Formula; Symmetry; Method; Result
CuZn; R-3m; PET-OMAD-S (machine-learned potential); "cell volume (hexagonal axes) 74.03 Å³; number of atoms in the cell 6; volume per atom 12.34 Å³"
WP2; I4/mcm; SevenNet-l3i5 (machine-learned potential); "cell volume 175.7 Å³; number of formula units Z 4; volume per atom 14.64 Å³"
Mg3Hg3Se5Te; P3m1; AM05; "volume of the unit cell 346.3 Å³; number of atoms in the cell 12"
BaSr2NiS2O2; P1; DFT-r2SCAN; "unit cell volume 370.4 Å³; number of formula units Z 2"
Zr3GeO8; I-42m; r²SCANh; "conventional cell volume (Z = 2) 261.8 Å³; volume per atom 10.91 Å³"
AuVS2; P6_3/mmc; DFT-r2SCAN; "volume of the conventional unit cell 137.4 Å³; number of atoms in the cell 8"
Gd3B2N4; Immm; DFT-r2SCAN; unit cell volume (Z = 2) 222.8 Å³
Ca2Cd2N; P-3m1; DFT-PBE; "volume of the unit cell 116.7 Å³; number of atoms in the cell 5"